Calculated properties

At the r2SCAN+rVV10 level, CsNaAsCl6 [P312, No. 149] shows a net magnetisation per formula unit of 0.00 μ_B. At the r2SCAN+rVV10 level, NiCoTe3 [P-31m, No. 162] (remark: the magnetic order is undecided) shows a total magnetic moment of 0.00 μB per formula unit. At the r²SCAN level, Cu2TiBr6 [P-3, No. 147] shows a net magnetic moment of 0.00 μB/formula unit. At the r²SCAN level, Sc3CoBi [P2_1/m, No. 11] shows a net magnetic moment of 0.00 μB/formula unit. At the r2SCAN+rVV10 level, MgRh2As [Fm-3m, No. 225] shows a magnetic moment per formula unit of 1.0 μB. According to r2SCAN+rVV10, Ge2Sb2Te5 [R-3m] has a net magnetisation per formula unit of 0.00 μ_B. At the r²SCAN level, zinc-blende tin carbide shows a magnetic moment of 0.00 μB per formula unit. According to r²SCAN, YNiAl [P-62m] has a magnetic moment per formula unit of 0.00 μB. At the r²SCAN level, SrBr2 [P-3m1] shows a magnetic moment of 0.00 μB per formula unit. According to optB86b-vdW, SnGe2As3 [C2/m, No. 12] has a net moment per formula unit of 0.00 μB. According to PBEsol+SOC, Co2NiGe3 [P4/mmm] (remark: another spin order may be lower) has a total spin moment of 1.25 μB/formula unit. At the r²SCAN level, Na4Ta3B8 [P-3m1, No. 164] shows a total spin moment of 0.00 μB/formula unit. At the r2SCAN+rVV10 level, Li7Y3Ag2P6 [P31m] shows a total magnetic moment of 0.00 μB per formula unit. At the r2SCANh level, Ag16Al16GeTe7S24 [P2, No. 3] shows a total magnetic moment per formula unit of 0.00 μB. At the r2SCAN+rVV10 level, K3Ce2ThS6 [C2/m, No. 12] shows a magnetic moment of 0.00 μB/formula unit. According to r2SCAN+rVV10, Ag3VS4 [P-43m, No. 215] has a magnetic moment per formula unit of 0.00 μB.